Computed values

Compound	Space group	Functional	Remark	Magnetic moment [μB per formula unit]
Zr₂BTe	#194	r2SCAN+rVV10	-	0.00
K₃Ti₂V₂F₁₃	#139	r2SCAN+U	-	0.00
CoPd₅	#65	HSE03	-	4.04
Ba₄Nb₂O₉	#44	r²SCAN	-	0.00
Sr3Co2Te2O12	P1	r2SCAN+rVV10	-	0.00
CaMgCoF₆	#163	r2SCAN+U	-	3.00
MnS₂	#166	TM	other calculations of this phase find no net moment	3.00
ScZr₅Sn₂	#139	r²SCAN	-	0.00
TiNb₂Ir	#131	r²SCAN	-	0.00
K₃Cd₂ZnSb₃	#63	r2SCAN+rVV10	-	0.00
Co₂Rh₃Pt₂	#12	HSE06	another spin order may be lower	8.09
CsNaRu2O6	P-31m	r2SCAN+rVV10	-	0.00